Within band alignment in G0W0 (on r2SCAN's bands), the (100) surface of PrTaO4 (P21/c) (remark: about 1.0 eV more on a face of like energy; 4f levels left out) is found to have a surface ionisation potential of the most stable crystal face from one-shot GW of 7.19 eV and a G0W0 electron affinity of the most stable surface of 1.59 eV.